Within r2SCAN, magnesium gallium nitride (MgGaN) (P4/nmm, no. 129) (for T = 300 K) is found to have a frequency ω at which the normalized cumulative κL reaches 50% of 95 cm-1 and a frequency ω at which the normalized cumulative κL reaches 90% of 312 cm-1.
ZnInGaSe3S (P1, no. 1) (for T = 600 K) was studied in r²SCAN+rVV10, where its frequency ω at which the normalized cumulative κL reaches 50% equals 36 cm-1 and its frequency ω at which the normalized cumulative κL reaches 90% equals 64 cm-1.
Within r2SCAN, the Ti-Ru-Ir-Ga compound TiRuIrGa (F-43m, no. 216) (for T = 300 K) is found to have a frequency ω at which the normalized cumulative κL reaches 50% of 93 cm-1 and a frequency ω at which the normalized cumulative κL reaches 90% of 197 cm-1.
nickel platinum silicide (Ni7PtSi8) (P-1, no. 2) (for T = 600 K) was studied in r2SCAN, where its frequency ω at which the normalized cumulative κL reaches 50% equals 60 cm-1 and its frequency ω at which the normalized cumulative κL reaches 90% equals 120 cm-1.